First-principles data

SCAN gives TiN in R3m a cell volume V (hexagonal axes) of 115.2 Å³ and a number of formula units Z of 6.

DFT-PBEsol predicts that In3GaAl2As2Sb4 in C2 has a cell volume V of 560.4 Å³ and a number of formula units Z of 2.

DFT-PBEsol gives Pb₂TeCl₂ in P3̄m1, trigonal a cell volume V (Z = 1) of 151.8 Å³.

DFT-PBE predicts that TiTa2O7 in C2/c has a cell volume V (40 atoms) of 471.6 Å³ and a volume per atom of 11.79 Å³.

DFT-PBEsol predicts that AlGa₃Au₂Ca₂ in Cm, monoclinic has a cell volume V of 310.1 Å³ and a number of formula units Z of 2.

r2SCAN+rVV10 predicts that Mg₂Ge₅ZnO₈ in P4mm, tetragonal has a cell volume V (16 atoms) of 217.8 Å³.

DFT (r2SCAN) predicts that Hg₃CuMg₅ in I4mm, tetragonal has a cell volume V (Z = 2) of 351.7 Å³.

PET-OMat-S (machine-learned potential) predicts that Zr3CoNi4Si4 in Pm has a cell volume V (Z = 1) of 169.0 Å³ and a volume per atom of 14.09 Å³.